CoCrTeO6 (P-31c)
functional: r²SCAN+U
magnitude of the Co spin magnetic moment with spin-orbit coupling: 2.70 μ_B
magnitude of the Cr spin magnetic moment with spin-orbit coupling: 1.92 μ_B
total spin magnetization with SOC: 1.00 μB per formula unit

Pu2HBr3 (C2/m)
functional: r²SCAN+rVV10
magnitude of the Pu spin magnetic moment with spin-orbit coupling: 4.58 μ_B

tetragonal Fe5TaZr4 (P4/mmm)
functional: r2SCAN
magnitude of the Fe spin magnetic moment with spin-orbit coupling: 1.46 μ_B

triclinic IrFeAc2O8 (P-1)
functional: r²SCAN+U
magnitude of the Fe spin magnetic moment with spin-orbit coupling: 3.17 μ_B
magnitude of the Ir spin magnetic moment with spin-orbit coupling: 0.84 μ_B